Calculations on neutral Va$_{O}$ in hafnium oxide in Pca2$_{1}$ (4a site (0.23, 0.96, 0.75), O-rich conditions) with r2SCAN yield a unrelaxed formation energy of 6.69 eV and a change of net moment of 0.0 μB.
With r2SCAN, we obtain for a neutral Ag vacancy in Ag3In2(PO4)3 in C2/c (site 4e at 0 0.5 0.25, Ag-rich) a unrelaxed formation energy of 0.66 eV.